DFT results

Within r2SCAN+rVV10, ordered HgBr0.5Cl0.5 [I4mm] is found to have a quadrupole coupling size (Cl) of 25.1 MHz and a highest NQR line (Cl) of 12.5 MHz.
MnSc2Ge2 [P4/mbm] was studied in r2SCAN, where its quadrupole coupling size (Mn) equals 28.2 MHz, its highest NQR line (Mn) equals 8.45 MHz, its field gradient Vzz (Ge) equals 8.81 ×10²¹ V/m², its field gradient's asymmetry (Ge) equals 0.78, its quadrupole coupling size (Ge) equals 41.7 MHz and its highest NQR line (Ge) equals 6.60 MHz.
Ru2TaMg [P4/mmm] was studied in r2SCAN, where its quadrupole coupling size (Ta) equals 440 MHz, its highest NQR line (Ta) equals 94.4 MHz, its field gradient Vzz (Ru) equals -2.94 ×10²¹ V/m², its field gradient's asymmetry (Ru) equals 0.00, its quadrupole coupling size (Ru) equals 32.6 MHz and its highest NQR line (Ru) equals 9.79 MHz.
CuIr3La2As4 [P-4m2] was studied in r2SCAN, where its quadrupole coupling size (Cu) equals 3.81 MHz and its highest NQR line (Cu) equals 1.91 MHz.
Within r2SCAN, ordered Sr0.5Ca0.5Si2 [P-3m1] is found to have a quadrupole coupling size (Ca) of 1.23 MHz and a highest NQR line (Ca) of 0.263 MHz.
Ti3InS6 [R-3] was studied in r2SCAN, where its quadrupole coupling size (S) equals 1.87 MHz and its highest NQR line (S) equals 0.941 MHz.
LaMg2Ga6 [Immm] was studied in r2SCAN, where its quadrupole coupling size (Mg) equals 3.74 MHz and its highest NQR line (Mg) equals 1.06 MHz.
Within r2SCAN, NiTa2B2 [Immm] is found to have a quadrupole coupling size (Ni) of 14.2 MHz, a highest NQR line (Ni) of 7.67 MHz, a field gradient Vzz (B) of 0.53 ×10²¹ V/m², a field gradient's asymmetry (B) of 0.17, a quadrupole coupling size (B) of 0.523 MHz and a highest NQR line (B) of 0.263 MHz.
Within r2SCAN, AlAu2MgSr [I-4m2] is found to have a quadrupole coupling size (Mg) of 2.27 MHz, a highest NQR line (Mg) of 0.682 MHz, a field gradient Vzz (Al) of -0.56 ×10²¹ V/m², a field gradient's asymmetry (Al) of 0.00, a quadrupole coupling size (Al) of 2.00 MHz and a highest NQR line (Al) of 0.601 MHz.
CaMg2Au4 [I4/mmm] was studied in r2SCAN, where its quadrupole coupling size (Mg) equals 1.39 MHz and its highest NQR line (Mg) equals 0.417 MHz.
SnMn2Zr2 [Cmmm] was studied in r2SCAN, where its quadrupole coupling size (Mn) equals 18.6 MHz, its highest NQR line (Mn) equals 5.12 MHz, its field gradient Vzz (Sn) equals 15.3 ×10²¹ V/m² and its field gradient's asymmetry (Sn) equals 0.13.
Within r2SCAN+U, CrTiSnO6 [P42nm] is found to have a quadrupole coupling size (Ti) of 18.0 MHz, a highest NQR line (Ti) of 3.82 MHz, a field gradient Vzz (Sn) of 5.07 ×10²¹ V/m² and a field gradient's asymmetry (Sn) of 0.07.
MnCrB4 [Immm] was studied in r2SCAN, where its quadrupole coupling size (Mn) equals 23.5 MHz, its highest NQR line (Mn) equals 6.35 MHz, its field gradient Vzz (B) equals 0.82 ×10²¹ V/m², its field gradient's asymmetry (B) equals 0.05, its quadrupole coupling size (B) equals 0.802 MHz and its highest NQR line (B) equals 0.401 MHz.
Sr2EuAs2O8 [R-3m] was studied in r2SCAN, where its quadrupole coupling size (Eu) equals 547 MHz, its highest NQR line (Eu) equals 164 MHz, its field gradient Vzz (As) equals -1.73 ×10²¹ V/m², its field gradient's asymmetry (As) equals 0.00, its quadrupole coupling size (As) equals 13.0 MHz and its highest NQR line (As) equals 6.50 MHz.
Zr2Pb4Sb2O13 [Imm2] was studied in r2SCAN, where its quadrupole coupling size (Sb) equals 103 MHz and its highest NQR line (Sb) equals 30.7 MHz.
TaTi4Ge3 [I4/mcm] was studied in r2SCAN, where its quadrupole coupling size (Ta) equals 281 MHz and its highest NQR line (Ta) equals 60.2 MHz.
CuMg3La [P21/m] was studied in r2SCAN, where its quadrupole coupling size (Cu) equals 15.3 MHz and its highest NQR line (Cu) equals 8.66 MHz.
KSO2Cl [P21] was studied in r2SCAN, where its quadrupole coupling size (S) equals 30.1 MHz, its highest NQR line (S) equals 15.9 MHz, its field gradient Vzz (Cl) equals 12.1 ×10²¹ V/m², its field gradient's asymmetry (Cl) equals 0.11, its quadrupole coupling size (Cl) equals 23.9 MHz and its highest NQR line (Cl) equals 12.0 MHz.
NiCoMg2Ge2 [Ibam] was studied in r2SCAN, where its quadrupole coupling size (Co) equals 3.12 MHz, its highest NQR line (Co) equals 0.665 MHz, its field gradient Vzz (Ni) equals 0.30 ×10²¹ V/m², its field gradient's asymmetry (Ni) equals 0.35, its quadrupole coupling size (Ni) equals 1.16 MHz and its highest NQR line (Ni) equals 0.592 MHz.
Within r2SCAN, AuNaO2 [Cmcm] is found to have a quadrupole coupling size (O) of 9.23 MHz and a highest NQR line (O) of 2.74 MHz.
Al4Ag3MgLa2 [P-4m2] was studied in r2SCAN, where its quadrupole coupling size (Mg) equals 4.86 MHz and its highest NQR line (Mg) equals 1.46 MHz.
Within r2SCAN, Ga4ZnCo [Ibam] is found to have a quadrupole coupling size (Zn) of 26.1 MHz and a highest NQR line (Zn) of 7.76 MHz.
CoBaTe2O8 [C2/m] was studied in r2SCAN+U, where its quadrupole coupling size (Co) equals 91.6 MHz, its highest NQR line (Co) equals 19.6 MHz, its field gradient Vzz (Te) equals -3.37 ×10²¹ V/m² and its field gradient's asymmetry (Te) equals 0.39.
SrGeWO6 [P312] was studied in r2SCAN, where its quadrupole coupling size (Ge) equals 4.32 MHz, its highest NQR line (Ge) equals 0.719 MHz, its field gradient Vzz (W) equals 7.52 ×10²¹ V/m², its field gradient's asymmetry (W) equals 0.00, its field gradient Vzz (O) equals 4.14 ×10²¹ V/m² and its field gradient's asymmetry (O) equals 0.50.